Calculations on BeCdS2 (space group Pna21) (at 600 K) with r2SCAN meta-GGA yield a κ_L along a in a single 100 nm grain of 1.7 W/mK, an intragrain lattice thermal conductivity along b for a grain size of 100 nm of 1.9 W/mK and a lattice thermal conductivity along the c axis within a single 100 nm grain of 1.9 W/mK.

With r2SCAN meta-GGA, we obtain for HfCu2Te3 (space group C2/m) (at 600 K) a κ_L along a in a single 100 nm grain of 0.73 W/mK, an intragrain lattice thermal conductivity along b for a grain size of 100 nm of 1.3 W/mK and a lattice thermal conductivity along the c axis within a single 100 nm grain of 0.60 W/mK.

With r²SCAN+U, we obtain for La2CoGeO6 (space group P21/c) (at 300 K) a κ_L along a in a single 100 nm grain of 3.2 W/mK, an intragrain lattice thermal conductivity along b for a grain size of 100 nm of 2.9 W/mK and a lattice thermal conductivity along the c axis within a single 100 nm grain of 2.9 W/mK.

Calculations on Tm2SrO4 (space group Pnma) (at 600 K) with r2SCAN meta-GGA yield a κ_L along a in a single 100 nm grain of 1.8 W/mK, an intragrain lattice thermal conductivity along b for a grain size of 100 nm of 4.0 W/mK and a lattice thermal conductivity along the c axis within a single 100 nm grain of 1.7 W/mK.

With r2SCAN meta-GGA, we obtain for MgAlO5P (space group P21/c) (at 300 K) a κ_L along a in a single 100 nm grain of 5.2 W/mK, an intragrain lattice thermal conductivity along b for a grain size of 100 nm of 5.5 W/mK and a lattice thermal conductivity along the c axis within a single 100 nm grain of 6.6 W/mK.

With r2SCAN meta-GGA, we obtain for MgBa3Si2 (space group Ibam) (at 600 K) a κ_L along a in a single 100 nm grain of 0.58 W/mK, an intragrain lattice thermal conductivity along b for a grain size of 100 nm of 0.57 W/mK and a lattice thermal conductivity along the c axis within a single 100 nm grain of 0.76 W/mK.

Calculations on CaLiAs (space group Pnma) (at 300 K) with r2SCAN meta-GGA yield a κ_L along a in a single 100 nm grain of 4.2 W/mK, an intragrain lattice thermal conductivity along b for a grain size of 100 nm of 4.7 W/mK and a lattice thermal conductivity along the c axis within a single 100 nm grain of 3.1 W/mK.

With r²SCAN+U, we obtain for FeAs2O6 (space group C2/m) (at 300 K) a κ_L along a in a single 100 nm grain of 14 W/mK, an intragrain lattice thermal conductivity along b for a grain size of 100 nm of 13 W/mK and a lattice thermal conductivity along the c axis within a single 100 nm grain of 5.7 W/mK.

Calculations on Ba2CsBr5 (space group P21/c) (at 300 K) with r²SCAN+rVV10 yield a κ_L along a in a single 100 nm grain of 0.40 W/mK, an intragrain lattice thermal conductivity along b for a grain size of 100 nm of 0.46 W/mK and a lattice thermal conductivity along the c axis within a single 100 nm grain of 0.40 W/mK.